Compound; Symmetry; Case; Functional; Result
Sb0.75Bi0.25; R-3m; random solid solution; r2SCAN+rVV10; "average Sb–Sb nearest-neighbor distance 2.92 Å; average first-neighbour Sb–Bi interatomic distance 3.00 Å; average Bi–Bi nearest-neighbor distance 3.06 Å"
Ti0.75Sc0.25Au4; I4/m; random solid solution; r²SCAN; "average first-neighbour Ti–Au interatomic distance 2.87 Å; average first-neighbour Sc–Au interatomic distance 2.90 Å"
Mg0.938Mn0.062Te; P6_3mc; random solid solution; r2SCAN+rVV10; "average first-neighbour Mg–Te interatomic distance 2.79 Å; average first-neighbour Mn–Te interatomic distance 2.74 Å"
NiTi0.75Mn0.25O3; R-3; random solid solution; r2SCAN+U; "average first-neighbour Ti–O interatomic distance 1.98 Å; average first-neighbour Mn–O interatomic distance 1.92 Å"
GdV0.875Al0.125O3; Pnma; random solid solution; r2SCAN+U; "average first-neighbour V–O interatomic distance 2.02 Å; average first-neighbour Al–O interatomic distance 1.94 Å"
AlScN (75% Al); P6_3mc; random solid solution; r²SCAN; "average first-neighbour Al–N interatomic distance 1.91 Å; average first-neighbour Sc–N interatomic distance 2.07 Å"
BaMo0.35W0.65O4; I4_1/a; random solid solution; r²SCAN; "average first-neighbour Mo–O interatomic distance 1.77 Å; average first-neighbour W–O interatomic distance 1.78 Å"